Calculated properties

LaPt$_4$Zn (space group F$\bar{4}$3m, no. 216) by DFT (PBEsol) (remark: without LO-TO splitting) => highest Γ-point phonon frequency 242 1/cm
amorphous Si$_{0.95}$Al$_{0.05}$O$_{1.34}$N$_{0.42}$ by r²SCAN+rVV10 (remark: a learned potential made the glass) => mass density ρ$_m$ 2.504 g/cc, Young's modulus E 104.864 GPa, ⟨CN_cation⟩ 3.982, average bond length 1.664 Å, energy of formation -2.417 eV per atom
Ba6NpO8 (space group Fm-3m) by DFT (r2SCAN) => enthalpy of formation -3.0 eV per atom
ZrTi4N (space group C2/c), (100) surface by the study of adsorption in HSE06+D4 (starting from r²SCAN's structures) => HSE06-D4 E$_{ad}$ of H -1.43 eV
RbAgF4 (space group I4/mcm) by DFT (r2SCAN) => average Bader volume per Rb atom 25.3 Å^3, average Bader volume per Ag atom 15.6 Å^3, average Bader volume per F atom 16.3 Å^3
ordered Sn$_{0.5}$Ge$_{0.5}$InP$_2$ (space group Fmm2, no. 42) by DFT (r2SCAN) => electronic density of states near the Fermi level (within about 0.2 eV) 0.094 states/eV per atom
CaMgAl (space group Imma) by DFT (r2SCAN) => wavelength at the reflectance minimum 700 nm, dip reflectivity R$_{dip}$ 66 %
Na$_2$CuV$_2$O$_4$F$_6$·2H$_2$O (space group P2$_1$/c, no. 14) by r²SCAN+U => electric field gradient V$_{zz}$ at Na 0.56 ×10²¹ V/m², electric field gradient asymmetry η at the sodium nucleus 0.73, abs(C$_Q$) for Na 1.42 MHz, highest pure quadrupole resonance frequency of sodium 0.768 MHz, electric field gradient V$_{zz}$ at Cu -21.2 ×10²¹ V/m², electric field gradient asymmetry η at the copper nucleus 0.50
Nb$_5$Mo$_4$Ir (space group P4/mmm, no. 123) by DFT (r2SCAN) => enthalpy of formation -0.2 eV per atom
Ta$_2$NiPd$_6$ (space group Fmmm, no. 69) by DFT (r2SCAN) => imaginary dielectric function ε$_2$ (interband only) at 0.5 eV 71, imaginary dielectric function ε$_2$ (interband only) at 0.75 eV 43, imaginary dielectric function ε$_2$ (interband only) at 1 eV 40, imaginary dielectric function ε$_2$ (interband only) at 1.25 eV 35, imaginary dielectric function ε$_2$ (interband only) at 1.5 eV 34, imaginary dielectric function ε$_2$ (interband only) at 2 eV 27
a-Si$_{0.9}$Mg$_{0.1}$O$_{1.9}$ in contact with GaN by r²SCAN with hybrid band edges (remark: a learned potential made the glass; this method failed a lab check: barrier for electrons) => conduction band lineup (Si$_{0.9}$Mg$_{0.1}$O$_{1.9}$ measured from GaN) 3.868 eV
YAg$_2$Zn$_2$ (space group I4/mmm, no. 139), ε$_{biax}$ = -1.2% in the (110) plane by DFT (r2SCAN) => electronic density of states near the Fermi level (within about 0.2 eV) 0.495 states/eV per atom, E$_{strained}$ − E$_{unstrained}$ 2.727 meV per atom, mean in-plane stress (negative in compression) -1.981 GPa
Na$_3$NpO$_4$(OH)$_2$·2H$_2$O (space group P2$_1$/c, no. 14) by DFT (r2SCAN) => specific heat at constant volume at 298 K 0.629 J/g·K
Sc$_6$O (space group P$\bar{3}$1m, no. 162), uniaxial [0001] strain of -4.5% by DFT (r2SCAN) => min. optical phonon freq. at Γ (imag. as negative) 162.0 1/cm
Ti$_6$Si$_2$B (space group P$\bar{6}$2m, no. 189) by DFT (r2SCAN) => shear modulus G 112 GPa, elastic modulus 272 GPa
ScPtAl2 (space group Cmcm) by DFT (r2SCAN) => partial DOS of Sc 3d states at E$_F$ per eV and Sc atom 0.68, partial DOS of Pt 5d states at E$_F$ per eV and Pt atom 0.13, partial DOS of Al 3p states at E$_F$ per eV and Al atom 0.25
Nb$_3$Ni$_2$Si$_3$ (space group Cmcm, no. 63) by DFT (r2SCAN) => atomic volume 14 A^3/atom
K$_4$AgF$_5$ (space group I4/m, no. 87) by r²SCAN shifted to the HSE06 gap => lowest photon energy with direct absorption coefficient α$_{dir}$ ≥ 1 μm⁻¹ 5.68 eV, computed absorption onset relative to the band gap 0.89 eV, lowest photon energy with direct absorption coefficient α$_{dir}$ ≥ 10 μm⁻¹ 7.64 eV, direct contribution to the absorption coefficient at 589 nm 0.00 per μm, ideal solar cell efficiency for a 0.5 μm thick absorber with direct absorption only 0.0 %
Pm$\bar{3}$m TmMg(100) on a F$\bar{4}$3m NbFeSb(100) substrate by r²SCAN+rVV10 (remark: this method failed a lab check: work of separation) => ideal work of separation 2.93 J/m2
crystalline Ti$_3$V gate electrode on a-HfO$_2$ by r²SCAN with HSE06 band edges (remark: a learned potential made the glass; doubtful) => φ$_{Bp}$ 4.416 eV
CoPSe (space group Pca21) by DFT (r2SCAN) => elastic tensor component C$_{44}$ 101 GPa, elastic tensor component C$_{55}$ 104 GPa, elastic tensor component C$_{66}$ 102 GPa
Ra2CaReO6 (space group Fm-3m) by DFT (r2SCAN) => magnon band width 234 meV
Mn$_5$O$_8$ (space group C2/m, no. 12), gap: HSE06, wavelength: 589, thickness: 50 by r²SCAN+U with independent particles and HSE06's gap => polarization anisotropy of the absorption onset 0.32 eV, abs. coeff. (589 nm) 0.00 per μm, theoretical maximum solar cell efficiency for a film 50 nm thick 6.0 %, electronic contribution to the relative permittivity at the independent-particle level 6.08
Li$_4$CrU$_3$S$_8$ (space group C2/m, no. 12) by DFT (r2SCAN) => Fermi-level DOS including spin-orbit effects 0.20 per eV per atom
C$_4$H$_4$CuN$_2$O$_4$Re (space group P2$_1$/c, no. 14) by r²SCAN+rVV10 => magnetic moment 0.0 μ_B/atom
C$_7$H$_4$BClF$_3$KO (space group P2$_1$/c, no. 14) by hybrid DFT (HSE06) => computed electronic band gap 4.2 eV
V$_2$WSi$_6$ (space group C222, no. 21) by DFT (r2SCAN) (remark: metallic, and in good metals electrons carry most of the heat) => Wiedemann–Franz estimate of κ$_e$ at room temperature 17 W/(m·K), Pugh's ratio B/G 1.19, longitudinal speed of sound 8.07 km/s, sound velocity v$_T$ (shear mode) 5.08 km/s, Debye-averaged speed of sound 5.60 km/s, Debye temperature θ$_D$ 712 K, minimum lattice thermal conductivity κ$_{min}$ 1.9 W/(m·K)
Sc$_6$SiS$_4$ (space group Cmcm, no. 63) by DFT (r2SCAN) => atomic volume 19 A^3/atom
SnSi$_2$O$_6$ (space group C2/c, no. 15), conduction-band electrons by r²SCAN + SOC => S at carrier concentration 1e+18 cm⁻³ and T = 300 K -403 μV K⁻¹, S at carrier concentration 1e+19 cm⁻³ and T = 300 K -213 μV K⁻¹, S at carrier concentration 1e+20 cm⁻³ and T = 300 K -69 μV K⁻¹
ZrSiO$_4$(100) covered by Zn(0001) by r²SCAN+rVV10 (remark: this method failed a lab check: a work of adhesion's change between two substrates) => ideal work of separation 0.53 J/m2, work of adhesion W$_{ad}$ (at most 2γ_metal) 0.53 J/m2, θ$_c$ 95 deg
CaYNi2As2 (space group P-3m1), La substituting for Ca, 1 in 4 by hybrid DFT (HSE06) => substitutional energy -1.1 eV
famatinite-type InGa3P4 (space group I-42m), (102) surface by DFT (r2SCAN) => VBM depth below vacuum 5.5 eV